First-principles data

Compound; Symmetry; Case; Method; Result; measured
D022 TiAl3; I4/mmm; +0.75% biaxial strain in the (001) plane; PBE; lowest zone-centre optic mode frequency (negative when imaginary) 196.1 1/cm; -
cinnabar (HgS); P3221; -3% biaxial strain in the (0001) plane; revPBE+D3(BJ); lowest zone-centre optic mode frequency (negative when imaginary) 35.61 1/cm; -
HfVWC2; R3m; -; PET-OMat-S (machine-learned potential); lowest zone-centre optic mode frequency (negative when imaginary) 94.41 1/cm; -
beta-GaN; -; +0.75% uniaxial strain along [111]; PBE; "lowest zone-centre optic mode frequency (negative when imaginary) 505.1 1/cm; average high-frequency dielectric constant 6.178; long-wavelength refractive index n∞ averaged over polarisation directions 2.486"; unstrained GaN (zinc blende, F-43m): electronic permittivity 5.35 (single crystal, 300 K), refractive index 2.3 (infrared)
KRbCu₂F₆; Fm3̄m, No. 225; -; PET-OMat-S (machine-learned potential); lowest zone-centre optic mode frequency (negative when imaginary) -138.4 1/cm; -
beta-SrCN₂; -; -0.8% biaxial strain in the (0001) plane; PBEsol; lowest zone-centre optic mode frequency (negative when imaginary) 206.8 1/cm; -
ordered Zr₀.₅Ti₀.₅O₂; P2₁2₁2, No. 18; -0.5% biaxial strain in the (010) plane; PBE; "lowest zone-centre optic mode frequency (negative when imaginary) 86.17 1/cm; average high-frequency dielectric constant 6.242; long-wavelength refractive index n∞ averaged over polarisation directions 2.498"; Zr0.5Ti0.5O2 (Pbcn): refractive index 2.2 (film, at 500 nm)
PtCu₃; Pm3̄m, No. 221; +1.5% biaxial strain in the (111) plane, other dimensions held; PBEsol; lowest zone-centre optic mode frequency (negative when imaginary) 132.4 1/cm; -
vacancy-ordered double perovskite Cs₂TeI₆; -; -; r2SCAN; lowest zone-centre optic mode frequency (negative when imaginary) 13.16 1/cm; -
ordered CsI₀.₅Br₀.₅; Fm3̄m, No. 225; -0.8% biaxial strain in the (001) plane; SevenNet-0 (machine-learned potential); lowest zone-centre optic mode frequency (negative when imaginary) -31.72 1/cm; -
Sr₃Hf₂TaO₉; P4/mmm, No. 123; -; MACE-MPA-0 (machine-learned potential); lowest zone-centre optic mode frequency (negative when imaginary) -27.95 1/cm; -
Zn₃STe₂; I4̄m2, No. 119; -; Stillinger-Weber (force field); lowest zone-centre optic mode frequency (negative when imaginary) 74.90 1/cm; -